DFT results

Compound, Space group, Theory, Remark, Total spin moment [μB/formula unit]
CoN4VY2, "P21/c, No. 14", DFT-r2SCAN, -, 0.00
S4Se2TiV2, "P-3m1, No. 164", DFT (LDA), -, 0.00
HoCu2Si2, I4/mmm, DFT-r2SCAN, other calculations of this phase find no net moment, 3.93
KVOF3, Aea2, r2SCAN+rVV10, -, 0.00
KRh3Te3, "P31m, No. 157", r2SCAN+rVV10, -, 0.00
Ge2HfO6, "P42/mnm, No. 136", r2SCAN+rVV10, -, 0.00
Bi2Cr4O9, "Pbam, No. 55", PBE+U, another spin order may be lower, 12.0
H6HgMn, "C2/m, No. 12", r2SCAN+rVV10, another spin order may be lower, 3.06
CdNi5, P-62m, DFT-PBEsol, another spin order may be lower, 2.13
Nb3Ru4Zr, "Pmmm, No. 47", DFT-r2SCAN, -, 1.43
perovskite CdO3V, "Pnma, No. 62", revTPSS, -, 1.00
IrPtRh, "I4mm, No. 107", DFT-r2SCAN, -, 0.56
CsFeP2Zn, "I-4m2, No. 119", DFT-r2SCAN, -, 0.00
Al2CrNi3, "Cmmm, No. 65", DFT-PBEsol, another spin order may be lower, 3.27
Cd7Hg8O16Pt, "C2/m, No. 12", DFT-r2SCAN, -, 0.00
sarcopside-type Ni3P2O8, P21/c, PBE+U, -, 6.00
LiBiO3, C2/m, DFT-r2SCAN, -, 0.00
Bi3Cl3MoO6, "C2/m, No. 12", r2SCAN+D4, -, 0.00
CaZnHf2O6, R-3, DFT-r2SCAN, -, 0.00
TiV2N3, P-3m1, DFT-r2SCAN, -, 0.00
BaCrF6, "Fm-3m, No. 225", SCAN, another spin order may be lower, 2.0
Ge2KNi2, "I4/mmm, No. 139", r2SCAN+rVV10, -, 0.00
Cr7Mg16N24Te, "Pm, No. 6", DFT-r2SCAN, the magnetic order is undecided, 8.00
N4Nb4O12TiZr3, "Cm, No. 8", DFT-HSE06, -, 0.00
B4VY, "Pbam, No. 55", DFT-PBE, -, 0.00
CoPd3Ti8, "P4/mmm, No. 123", SCAN+rVV10, other calculations of this phase find no net moment, 0.73
Bi4S3Se3, "Pmc21, No. 26", r2SCAN+rVV10, -, 0.00
CoFe5Si2, "P-4m2, No. 115", DFT-r2SCAN, -, 12.25
MoWNi8, P2/m, DFT-PBEsol, another spin order may be lower, 3.24
GeSmTi, "I4/mmm, No. 139", DFT (LDA), -, 6.20
La4O30Si4Ti9, "C2/m, No. 12", r2SCAN+U, -, 4.00
Al2BiO5, "Pnma, No. 62", r2SCAN+rVV10, -, 0.00